MgFeCr4O8 (space group Imm2, #44) by PBE+U → cell volume (28 atoms) 307.4 Å³
Nb4VO5 (space group P4mm) by r2SCAN+U → cell volume V 367.5 Å³, number of formula units Z 3
AgNiCo2F8 (space group Cmmm, #65) by r2SCAN+U → conventional cell volume (Z = 2) 292.3 Å³
rock-salt lithium chloride (space group Fm-3m, #225) by PET-OMAD-S (machine-learned potential) → volume of the conventional unit cell (Z = 4) 129.9 Å³